DFT results

SnGeO4 [Pmn21]
functional: rigid-ion Morse (force field)
unit cell volume: 127.7 Å³
number of formula units Z: 2
volume per atom: 10.64 Å³